| Formula | Space group | Method | Remark | Result | experimental value |
|---|---|---|---|---|---|
| C14H10Ag2N2O9 | No. 15 | r2SCAN+rVV10 | - | distance to the convex hull 392 meV per atom; cohesive energy 4.97 eV per atom; volumetric mass density 2.54 g/cm³ | - |
| RbAgIBr6 | No. 44 | r2SCAN+rVV10 | - | distance to the convex hull 78 meV per atom; cohesive energy 2.11 eV per atom; volumetric mass density 4.26 g/cm³; spin-orbit-corrected formation energy per atom -0.520 eV per atom | - |
| Ca8As5I | No. 82 | r2SCAN+rVV10 | - | distance to the convex hull 2 meV per atom; cohesive energy 3.92 eV per atom; volumetric mass density 3.75 g/cm³; spin-orbit-corrected formation energy per atom -1.455 eV per atom | - |
| SrAgCrF6 | No. 14 | r2SCAN+U | - | distance to the convex hull 0.0 meV per atom; volumetric mass density 4.75 g/cm³ | - |
| AtCl3 | No. 36 | r2SCAN+rVV10 | - | distance to the convex hull 24 meV per atom; volumetric mass density 4.28 g/cm³; spin-orbit-corrected formation energy per atom -0.534 eV per atom | - |
| Ca2CrF6 | No. 136 | r2SCAN+U | - | distance to the convex hull 98 meV per atom; volumetric mass density 3.10 g/cm³ | - |
| Tl4SiSe4 | No. 15 | r2SCAN+rVV10 | - | distance to the convex hull 0.0 meV per atom; cohesive energy 3.31 eV per atom; volumetric mass density 7.41 g/cm³; spin-orbit-corrected formation energy per atom -0.475 eV per atom | Tl4SiSe4 (monoclinic): density = 7.41 g/cm³ (X-ray density) |
| Hf2ON2 | No. 139 | DFT (r2SCAN) | - | distance to the convex hull 46 meV per atom; cohesive energy 7.45 eV per atom; volumetric mass density 7.70 g/cm³; spin-orbit-corrected formation energy per atom -2.422 eV per atom | - |
| K3NdSm2O6 | C2/m | DFT (r2SCAN) | 4f levels left out | distance to the convex hull 1 meV per atom; volumetric mass density 5.27 g/cm³ | - |
| C16H12NiO12 | No. 2 | r2SCAN+rVV10 | - | distance to the convex hull 132 meV per atom; cohesive energy 5.31 eV per atom; volumetric mass density 2.08 g/cm³ | - |
| CrVMo2O6 | R3 | r2SCAN+U | - | distance to the convex hull 29 meV per atom; volumetric mass density 5.92 g/cm³ | - |
| Cs2VTe3 | No. 63 | r2SCAN+rVV10 | - | distance to the convex hull 14 meV per atom; cohesive energy 3.27 eV per atom; volumetric mass density 4.75 g/cm³; spin-orbit-corrected formation energy per atom -0.937 eV per atom | - |
| Mg3AlSb3 | No. 62 | DFT (r2SCAN) | - | distance to the convex hull 104 meV per atom; cohesive energy 2.68 eV per atom; volumetric mass density 4.42 g/cm³; spin-orbit-corrected formation energy per atom -0.342 eV per atom | - |
| Li2PbTiO4 | No. 31 | DFT (r2SCAN) | - | distance to the convex hull 79 meV per atom; cohesive energy 5.14 eV per atom; volumetric mass density 5.32 g/cm³; spin-orbit-corrected formation energy per atom -2.350 eV per atom | - |
| Rb2USe3S | No. 71 | r2SCAN+rVV10 | - | distance to the convex hull 50 meV per atom; cohesive energy 4.06 eV per atom; volumetric mass density 4.78 g/cm³; spin-orbit-corrected formation energy per atom -1.390 eV per atom | - |
| C11H15LaO10 | No. 2 | r2SCAN+rVV10 | - | distance to the convex hull 116 meV per atom; cohesive energy 5.00 eV per atom; volumetric mass density 2.11 g/cm³ | - |